Calculated properties

## Ti6IrPt in Pm-3
r²SCAN results
⟨μ_spin(Ti)⟩ including induced moments: 0.47 Bohr magnetons